compound & symmetry & case & experiment & method & remark & result \\
\hline
GeTe2 & I-42d & - & - & r2SCAN+rVV10 & - & phonon entropy at 50 K 31.2 J/(mol K); phonon entropy at 100 K 63.9 J/(mol K); phonon entropy at 200 K 108.0 J/(mol K); phonon entropy at 298 K 135.9 J/(mol K); phonon entropy at 600 K 187.2 J/(mol K); phonon entropy at 1000 K 225.3 J/(mol K) \\
V2MoO6 & P42/mnm, #136 & - & - & r2SCAN+U & - & ΔE_hull 11 meV per atom; density of states at the Fermi level 0.17 per eV per atom; unenhanced Sommerfeld coefficient γ 3.69 mJ/(mol K²); mass density 5.22 g/cc \\
CuPdTe2 & P-3m1, #164 & - & - & r2SCAN, harmonic & - & first phonon band gap edge ratio from r2SCAN (upper/lower, 1 when there is no gap) 1; zero-point energy (ZPE) calculated with r2SCAN 18.4 meV per atom; r2SCAN vibrational entropy at 298 K 182.4 J/(mol K) \\
Zr2TiInO & P4/mmm, #123 & - & - & r2SCAN meta-GGA & - & ΔE_hull 88 meV per atom; cohesive energy (E_coh) 5.55 eV atom⁻¹; density of states at the Fermi level 0.57 per eV per atom; unenhanced Sommerfeld coefficient γ 6.65 mJ/(mol K²); mass density 7.03 g/cc \\
Ti6Al2O & - & (0001)-oriented film, roughly 9 angstroms thick, using the ordered phase's crystallographic axes, outermost titanium atoms replaced by hafnium & - & PBEsol+DMFT & - & electronic heat capacity coefficient 21.258 mJ/(mol K²) \\
cubic ZrAl3 & - & - & ZrAl3 (tetragonal, I4/mmm): linear thermal expansion coefficient = 12.1 10⁻⁶/K & DFT (PBEsol) & - & minimum optical phonon frequency ω_min at the Γ point (imaginary modes negative) 214.5 1/cm; mean coefficient of linear thermal expansion at T = 300 K 11.25 ppm/K; macroscopic Grüneisen parameter at 300 K 1.652; heat capacity at 300 K under constant pressure 92.16 J/(mol K); standard entropy at 298.15 K 100.16 J/(mol K) \\
HfZrTiN2 & Cm, #8 & - & - & PBEsol+DMFT & - & electronic heat capacity coefficient 5.200 mJ/(mol K²) \\
ZrTiSi metallic glass (atomic ratio Zr:Ti:Si = 50:19:31) & - & - & - & r2SCAN meta-GGA & a learned potential made the glass & density of states at the Fermi level 0.81 per eV per atom; noninteracting Sommerfeld coefficient 2.3 ×10⁻⁴ k_B/K per atom \\
Ra2MgMoO6 & Fm-3m, #225 & - & - & r2SCAN meta-GGA & - & molar heat capacity at constant volume at 50 K 40 J/(mol K); molar heat capacity at constant volume at 100 K 92 J/(mol K); molar heat capacity at constant volume at 200 K 166 J/(mol K); molar heat capacity at constant volume at 298 K 202 J/(mol K); molar heat capacity at constant volume at 600 K 235 J/(mol K); molar heat capacity at constant volume at 1000 K 244 J/(mol K) \\
Ni4Pd15Au & P4/mmm & - & - & r2SCAN meta-GGA & - & ΔE_hull 32 meV per atom; cohesive energy (E_coh) 4.17 eV atom⁻¹; density of states at the Fermi level 1.00 per eV per atom; unenhanced Sommerfeld coefficient γ 47.2 mJ/(mol K²); mass density 11.68 g/cc; formation enthalpy with spin-orbit coupling 0.003 eV atom⁻¹ \\
TiV4Mo & F-43m & - & - & r2SCAN meta-GGA & - & ΔE_hull 56 meV per atom; cohesive energy (E_coh) 4.84 eV atom⁻¹; density of states at the Fermi level 1.86 per eV per atom; unenhanced Sommerfeld coefficient γ 26.40 mJ/(mol K²); mass density 6.71 g/cc \\
Co2PbGe2 & P-3m1 & - & - & PBEsol+DMFT & - & electronic heat capacity coefficient 16.380 mJ/(mol K²) \\